{"formula": "H1 Mn1 Ni1 O3", "sg": "Cmc2₁, #36", "xc": "HSE06 hybrid DFT", "theoretical band gap [eV]": 3.63}